{"formula": "rhombohedral BiSc2Se", "sg": "R-3m, rhombohedral", "xc": "r²SCAN", "crystallographic density D_x [g/cm3]": 6.66, "decomposition energy ΔE_d (compound minus competing phases) [meV atom⁻¹]": 53, "cohesive energy E_c [eV/atom]": 4.51, "electronic density of states at the Fermi level N(E_F) [per eV per atom]": 0.52}
{"formula": "tetragonal GeNbO4", "sg": "I41/amd, tetragonal", "xc": "r²SCAN", "crystallographic density D_x [g/cm3]": 5.53, "decomposition energy ΔE_d (compound minus competing phases) [meV atom⁻¹]": 216, "cohesive energy E_c [eV/atom]": 5.76}
{"formula": "tetragonal CaCu2O2", "sg": "I41/amd, tetragonal", "xc": "r2SCAN+U", "crystallographic density D_x [g/cm3]": 5.11, "decomposition energy ΔE_d (compound minus competing phases) [meV atom⁻¹]": 34}
{"formula": "orthorhombic lutetium monogermanide (LuGe)", "sg": "Cmcm, orthorhombic", "xc": "r²SCAN", "crystallographic density D_x [g/cm3]": 9.76, "decomposition energy ΔE_d (compound minus competing phases) [meV atom⁻¹]": -24, "cohesive energy E_c [eV/atom]": 4.96, "electronic density of states at the Fermi level N(E_F) [per eV per atom]": 0.39}
{"formula": "hexagonal trimanganese silicide (Mn3Si)", "sg": "P63/mmc, hexagonal", "xc": "r²SCAN", "crystallographic density D_x [g/cm3]": 6.36, "decomposition energy ΔE_d (compound minus competing phases) [meV atom⁻¹]": 76, "cohesive energy E_c [eV/atom]": 3.80, "electronic density of states at the Fermi level N(E_F) [per eV per atom]": 0.50, "experiment": "Mn3Si (β): density = 6.6 g/cm³ (high-temperature form)"}
{"formula": "trigonal Al17Ga3Mo4", "sg": "P321, trigonal", "xc": "r²SCAN", "crystallographic density D_x [g/cm3]": 4.80, "decomposition energy ΔE_d (compound minus competing phases) [meV atom⁻¹]": 13, "cohesive energy E_c [eV/atom]": 4.08, "electronic density of states at the Fermi level N(E_F) [per eV per atom]": 0.17}
{"formula": "monoclinic ClIMgO2PbSr", "sg": "Cm, monoclinic", "xc": "HSE", "crystallographic density D_x [g/cm3]": 5.126, "⟨d_NN⟩ [Å]": 2.347, "length of lattice vector a [Å]": 12.05, "cell parameter along the b axis [Å]": 3.989, "lattice parameter c [Å]": 7.981, "lattice angle β of the conventional cell [°]": 119.9}
{"formula": "glassy ZnSiOx (Zn:Si = 74:26)", "xc": "r2SCAN+rVV10", "remark": "a learned potential made the glass", "mass density ρ_m [g/cm3]": 4.50}
{"formula": "T′-praseodymium cuprate", "sg": "I4/mmm, tetragonal", "xc": "r2SCAN+U", "crystallographic density D_x [g/cm3]": 6.91, "decomposition energy ΔE_d (compound minus competing phases) [meV atom⁻¹]": -20}
{"formula": "melt-quenched amorphous Co–Zr–B (73 at.% Co, 5 at.% Zr and 22 at.% B)", "xc": "r²SCAN", "remark": "a learned potential made the glass", "dens. [g/cm3]": 8.173, "formation energy per atom [eV/atom]": -0.024}
{"formula": "monoclinic Ag4Al2MnNiO8", "sg": "P2/m, monoclinic", "xc": "r2SCAN+U", "crystallographic density D_x [g/cm3]": 6.63, "decomposition energy ΔE_d (compound minus competing phases) [meV atom⁻¹]": 6}
{"formula": "tetragonal ScSiTe", "sg": "P4/nmm, tetragonal", "xc": "r2SCAN+D4", "crystallographic density D_x [g/cm3]": 5.25, "decomposition energy ΔE_d (compound minus competing phases) [meV atom⁻¹]": 194, "electronic density of states at the Fermi level N(E_F) [per eV per atom]": 0.45}
{"formula": "orthorhombic Ca2PY", "sg": "Immm, orthorhombic", "xc": "r²SCAN", "crystallographic density D_x [g/cm3]": 2.45, "decomposition energy ΔE_d (compound minus competing phases) [meV atom⁻¹]": 213, "cohesive energy E_c [eV/atom]": 3.64, "electronic density of states at the Fermi level N(E_F) [per eV per atom]": 0.42}
{"formula": "cubic PtSnZr6", "sg": "Pm-3, cubic", "xc": "r²SCAN", "crystallographic density D_x [g/cm3]": 8.47, "decomposition energy ΔE_d (compound minus competing phases) [meV atom⁻¹]": 22, "cohesive energy E_c [eV/atom]": 5.88, "electronic density of states at the Fermi level N(E_F) [per eV per atom]": 1.08}
{"formula": "Li3MgGa2", "sg": "C2/m", "xc": "r²SCAN", "crystallographic density D_x [g/cm3]": 2.96, "decomposition energy ΔE_d (compound minus competing phases) [meV atom⁻¹]": 53, "cohesive energy E_c [eV/atom]": 2.27, "electronic density of states at the Fermi level N(E_F) [per eV per atom]": 0.26}
{"formula": "cubic Al3Co3Si4", "sg": "Im-3m, cubic", "xc": "r²SCAN", "crystallographic density D_x [g/cm3]": 4.73, "decomposition energy ΔE_d (compound minus competing phases) [meV atom⁻¹]": 41, "cohesive energy E_c [eV/atom]": 4.71, "electronic density of states at the Fermi level N(E_F) [per eV per atom]": 0.27}